Simulation summary

We ran r2SCAN+rVV10 on C15H13HgNOS2 (Cc) and found that its quadrupole coupling size (O) is 10.1 MHz and its highest NQR line (O) is 3.03 MHz.